With r²SCAN+rVV10, we obtain for Sn3TeSeS (space group P21/m) a principal component of the electric field gradient at the tellurium site of -17.5 ×10²¹ V/m², a Te quadrupolar asymmetry parameter η_Q of 0.10, a principal component of the electric field gradient at the selenium site of -5.70 ×10²¹ V/m², a Se quadrupolar asymmetry parameter η_Q of 0.09, a principal component of the electric field gradient at the sulfur site of -2.10 ×10²¹ V/m² and a S quadrupolar asymmetry parameter η_Q of 0.36.
Calculations on InAlO3 (space group P63/mmc) with DFT-r2SCAN yield a hydrogenic donor binding energy of 51.3 meV, an a_B* of a hydrogen-like donor of 14.2 Å and a static relative permittivity ε_r screening a point charge of 9.8.
With HSE06 + SOC, we obtain for holes in V2Mo2O11 (space group R-3m) a highest power factor normalised by the relaxation time at 300 K of 22 ×10¹⁰ W/(m K² s), a highest power factor normalised by the relaxation time at 600 K of 33 ×10¹⁰ W/(m K² s) and a highest power factor normalised by the relaxation time at 900 K of 36 ×10¹⁰ W/(m K² s).
With DFT-r2SCAN, we obtain for La1 Pd1 (space group No. 62) an elastic stiffness C44 of 26.4 GPa, an elastic stiffness C55 of 16.8 GPa and an elastic stiffness C66 of 18.3 GPa.
Calculations on BeZn2P2 (space group P42/nmc) with DFT-r2SCAN yield a K_0 of 84 GPa.
With r²SCAN+U, we obtain for BaNiCr2O8 (space group R-3) an elastic stiffness C11 of 119 GPa, an elastic stiffness C12 of 30.5 GPa, an elastic stiffness C13 of 38.1 GPa, an elastic stiffness C33 of 66.2 GPa, an elastic stiffness C44 of 41.6 GPa and an elastic stiffness C14 of 15.2 GPa.
With DFT-PBEsol, we obtain for Ge2 Ru2 Zr1 (space group No. 139) a K_0 of 183 GPa.
Calculations on Au4 Ge1 Si3 Sr2 (space group No. 115) with DFT-r2SCAN yield a magnitude of e²qQ/h at the Ge site of 42.3 MHz and a max. NQR freq. (Ge) of 7.05 MHz.